DFT results

monoclinic Na₃Fr₂Cl₅ (C2/m) | HSE06 | cell volume: 636.3 Å³ | number of formula units Z: 2
monoclinic FeMnSi₂ (P2₁) | r²SCAN | cell volume: 90.88 Å³ | number of atoms in the cell: 8 | volume per atom: 11.36 Å³